DFT results

Al5Rh4Fe (space group P4/mmm, tetragonal), element: Fe; r2SCAN, calibrated; Mössbauer isomer shift (IS) of iron-57 0.27 mm/s